Task: estimate the r2SCAN+rVV10 result for substitutional gold on the manganese site in thortveitite-type dimanganese diphosphate (1 of 8 replaced) (remark: not the ground state; doubtful: the moment doesn't fit the electron count, so bands are partly filled on this k-mesh).
Answer: theoretical largest spacing between adjacent energy levels near the Fermi level 2.413 eV and theoretical energy separation between the highest filled and lowest empty states 0.000 eV